Simulation summary

## Rh3Bi2Te (space group Cmcm)
r2SCAN meta-GGA results
crystallographic density Dx: 11.44 g/cm^3
ΔE vs. competing phases: 31 meV atom⁻¹
cohesive energy: 4.10 eV/atom
density of states at the Fermi level: 0.58 per eV per atom

## monoclinic HfO2 (space group P21/c), C on O's site next to Nb on Hf's site
r2SCAN meta-GGA results
(4+/3+) transition level above the valence band: 1.54 eV
(3+/2+) triple donor level above the valence band: 1.59 eV
(2+/−) transition level above the valence band: 1.87 eV
(−/2−) double acceptor level above the valence band: 4.27 eV
(2−/3−) triple acceptor level above the valence band: 4.69 eV

## gallium niobate (GaNbO4) (space group I-4)
r2SCAN+rVV10 shifted to the HSE06 gap results
zero-frequency electronic refractive index: 1.58
optical permittivity ε_opt: 2.49
refractive index n (λ = 589 nm): 1.60
static electronic birefringence: 0.001
refractive-index anisotropy at 589 nm: 0.001
Abbe coefficient: 38

## Sr2Pt8Ge (space group Amm2)
r2SCAN meta-GGA results
Sr-site Vzz: 2.77 ×10²¹ V/m²
ηQ(Sr): 0.66
Sr NQCC (absolute value): 20.4 MHz
highest-frequency Sr NQR line: 3.28 MHz
Ge-site Vzz: -8.47 ×10²¹ V/m²
ηQ(Ge): 0.55

## NaTlGeF6 (space group P312)
r2SCAN meta-GGA results
distance to the convex hull: 25 meV atom⁻¹
cohesive energy: 4.04 eV/atom
crystallographic density Dx: 4.45 g/cm^3
formation energy with SOC: -2.649 eV/atom

## Na6VBr8 (space group Fm-3m)
r2SCAN+U+rVV10 shifted to the HSE06 gap results
photon energy at which the direct absorption coefficient reaches 10 μm⁻¹: 6.17 eV
absorption coefficient at 589 nm from direct transitions: 0.00 per μm
ideal PCE at 0.5 μm absorber thickness (direct transitions only): 0.0 %

## FrPdF3 (space group Pm-3m)
r2SCAN meta-GGA results
distance to the convex hull: 1 meV atom⁻¹
crystallographic density Dx: 7.48 g/cm^3
formation energy with SOC: -2.089 eV/atom

## C12H10MnN4O10 (space group C2/c)
r2SCAN+rVV10 results
Pugh's ductility index (B/G): 1.90
longitudinal acoustic velocity: 4.75 km s⁻¹
transverse sound velocity: 2.64 km s⁻¹
average speed of sound: 2.94 km s⁻¹
Debye temperature (ΘD): 417 K
amorphous limit of the lattice thermal conductivity: 1.3 W m⁻¹ K⁻¹

## LaIn6Bi (space group Cmmm)
r2SCAN meta-GGA results
density of states at the Fermi level: 0.51 per eV per atom

## Cs2RbBr3 (space group P-3m1)
r2SCAN+rVV10 results
average Bader volume of Cs: 40.8 Å^3
average Bader volume of Rb: 30.2 Å^3
average Bader volume of Br: 48.7 Å^3

## Rh4Si3P (space group Pm)
r2SCAN meta-GGA results
worst-axis ρ0λ: 80.4 ×10⁻¹⁶ Ω m²

## Sn2VF6 (space group C2/c)
r2SCAN+U results
formation energy: -2.54 eV/atom

## Ba2AgInTe5 (space group Cmc21)
r2SCAN+rVV10 results
Ag-site Vzz: 10.3 ×10²¹ V/m²
ηQ(Ag): 0.21
In-site Vzz: -3.53 ×10²¹ V/m²
ηQ(In): 0.67
In NQCC (absolute value): 65.9 MHz
highest-frequency In NQR line: 10.6 MHz

## ZnGaF6 (space group R-3)
r2SCAN+SOC results
spin magnetisation: 0.13 T

## CsPbBiCl6 (space group P312)
r2SCAN+rVV10 results
nearest-neighbour Bi–Cl distance: 2.72 Å
nearest-neighbour Pb–Cl distance: 2.89 Å
nearest-neighbour Cs–Cl distance: 3.43 Å

## LaNiRhSbP (space group P4/nmm)
r2SCAN meta-GGA results
density of states at the Fermi level with spin-orbit coupling: 0.36 per eV per atom